First-principles data

r²SCAN run on tetragonal Ru₅Sc₂GeSi₂ [P4/mbm] finished: formation energy from the elements = -0.7 eV atom⁻¹
HSE run on trigonal AlIn₂As₃ [P-3m1] (remark: doubtful: it includes the strain energy of another functional's geometry) finished: formation energy from the elements = -0.1 eV atom⁻¹
r2SCAN+rVV10 run on orthorhombic In₂IrSr [Cmcm] finished: formation energy from the elements = -0.5 eV atom⁻¹
LAK run on Zr2TeSe [Pmc21] (remark: doubtful: it includes the strain energy of another functional's geometry) finished: formation energy from the elements = -1.0 eV atom⁻¹
r2SCAN+rVV10 run on triclinic AgSbP₂S₆ [P-1] finished: formation energy from the elements = -0.3 eV atom⁻¹
WC run on tetragonal ScCaAs [P4/nmm] finished: formation energy from the elements = -1.0 eV atom⁻¹
r2SCAN+rVV10 run on tetragonal CdTi [P4/nmm] (remark: doubtful: it includes the strain energy of another functional's geometry) finished: formation energy from the elements = -0.1 eV atom⁻¹
r²SCAN run on tetragonal Mn₄UP₂ [P4₂/mnm] finished: formation energy from the elements = -0.6 eV atom⁻¹
r²SCAN run on tetragonal PtCoFe₂N [P4/mmm] finished: formation energy from the elements = -0.2 eV atom⁻¹
r²SCAN run on monoclinic ThCuBaS₄ [P2₁/m] finished: formation energy from the elements = -1.8 eV atom⁻¹
r2SCAN+rVV10 run on orthorhombic AuCuRb₂O₄ [Amm2] (remark: doubtful: it includes the strain energy of another functional's geometry) finished: formation energy from the elements = -1.0 eV atom⁻¹
r²SCAN run on tetragonal NiMg₄Sc₅ [P4/mmm] finished: formation energy from the elements = -0.1 eV atom⁻¹
HSE run on hexagonal BeSnSeTe [P6₃mc] (remark: doubtful: it includes the strain energy of another functional's geometry) finished: formation energy from the elements = -0.4 eV atom⁻¹
r²SCAN run on Fe5GaP [P4/mmm] finished: formation energy from the elements = -0.1 eV atom⁻¹
MACE-MPA-0+D3(BJ) (machine-learned potential) run on monoclinic Bi₅SbS₉ [Cm] finished: formation energy from the elements = -0.5 eV atom⁻¹
HSE run on Hf2Zr4B3C [C2] finished: formation energy from the elements = -0.5 eV atom⁻¹
r²SCAN run on Si₀.₈₉₁Ge₀.₁₀₉ [Fd-3m], substitutionally disordered alloy finished: formation energy from the elements = 0.0 eV atom⁻¹
r²SCAN run on orthorhombic Al₂CO (aluminium monoxycarbide) [Pna2₁] finished: formation energy from the elements = -1.4 eV atom⁻¹
MACE-MPA-0 (machine-learned potential) run on Pd8SnGe [C2/m] finished: formation energy from the elements = -0.3 eV atom⁻¹
SG4 run on monoclinic ZrHfSi₄C₆ [Cm] finished: formation energy from the elements = -0.1 eV atom⁻¹
GGA-PBEsol run on tetragonal Ni₂FeTa [P4/mmm] finished: formation energy from the elements = -0.3 eV atom⁻¹
r²SCAN run on monoclinic BaN₃Cl [P2₁/m] finished: formation energy from the elements = -1.1 eV atom⁻¹
r²SCAN run on orthorhombic Sn₂PdRh₃ [Cmmm] finished: formation energy from the elements = -0.3 eV atom⁻¹
r2SCAN+rVV10 run on monoclinic Tl₆BrCl₅ [C2/m] finished: formation energy from the elements = -1.1 eV atom⁻¹